r2SCAN+rVV10 gives a P63/mmc TaS2(0001)/P63/mmc MoTe2(0001) stack a shortest distance across of 3.52 Å and an interface dipole of 1.31 eV. r2SCAN+rVV10 predicts that a Pm-3m YPt3(100)/P-42m AgIn5Se8(001) stack has a shortest distance across of 2.41 Å and an interface dipole of -1.50 eV. r2SCAN+rVV10 predicts that a P63/mmc Ta2GaC(0001)/P63mc AlN(11-20) stack, fit 3 has a shortest distance across of 2.22 Å and an interface dipole of 1.80 eV. r2SCAN+rVV10 gives P63/mcm Zr5Ge3(10-10) on Fm-3m SrTe(100) a shortest distance across of 2.90 Å and an interface dipole of 0.95 eV. r2SCAN+rVV10 predicts that Fm-3m Pt(110) on P-43m Cu3TaTe4(110) has a shortest distance across of 2.48 Å and an interface dipole of 0.313 eV. r2SCAN+rVV10 gives I4/mmm MoSi2(001) on R-3m AgScO2(01-12) a shortest distance across of 1.70 Å and an interface dipole of 1.26 eV. r2SCAN+rVV10 predicts that a Fm-3m RbBr(110)/P3221 SiO2(10-10) stack, fit 3 has a shortest distance across of 2.27 Å and an interface dipole of -2.47 eV. r2SCAN+rVV10 predicts that Fm-3m ErAs(100) on P63/mmc InGaO3(11-20) has a shortest distance across of 2.21 Å and an interface dipole of 0.155 eV. r2SCAN+rVV10 gives a R-3m Bi(01-12)/P4/nmm BaZrN2(001) stack a shortest distance across of 2.21 Å and an interface dipole of 1.91 eV. r2SCAN+rVV10 predicts that a P-3m1 ZrTe2(0001)/I-42m Ag2BaGeS4(100) stack has a shortest distance across of 3.45 Å and an interface dipole of -0.05 eV. r2SCAN+rVV10 predicts that a R-3m SrSn2As2(0001)/R3m ZrCl2(0001) stack has a shortest distance across of 3.57 Å and an interface dipole of 0.22 eV. r2SCAN+rVV10 gives Pnnm CuSe2(010) on I-42m Cu2HgGeS4(110) a shortest distance across of 2.33 Å and an interface dipole of 0.07 eV. r2SCAN+rVV10 gives Fm-3m NdSe(100) on R-3m Sb2Te2Se(0001) a shortest distance across of 3.14 Å and an interface dipole of -1.52 eV. r2SCAN+rVV10 gives a Fm-3m Ir(100)/P63mc ZnO(11-20) stack a shortest distance across of 2.15 Å and an interface dipole of 1.00 eV. r2SCAN+rVV10 gives an I-4 Cu2ZnSnS4(100)/P-1 HfZrO4(001) [baddeleyite (001)] stack a shortest distance across of 1.92 Å. r2SCAN+rVV10 gives a Pm-3m YAg(111)/Fd-3m Si(111) stack a shortest distance across of 2.77 Å and an interface dipole of -1.79 eV. r2SCAN+rVV10 gives a Pm-3m LaCd(100)/P63/m Si3N4(10-10) stack a shortest distance across of 2.38 Å and an interface dipole of -2.37 eV.